Task: estimate the hybrid DFT (HSE06) result for CsK6NaGe6Si2 in Pa-3.
Answer: theoretical band gap 2.16 eV

Q: What does DFT (r2SCAN) give for CaB4S7 in Pmn2_1 (T/K = 300)?
A: The size of cubic forces relative to harmonic forces in per cent for classical thermal motion is 13, the percentage share of four-phonon interactions in the scattering of heat-conducting phonons is 11 and the percentage of lattice thermal conductivity from wave-like tunnelling is 14.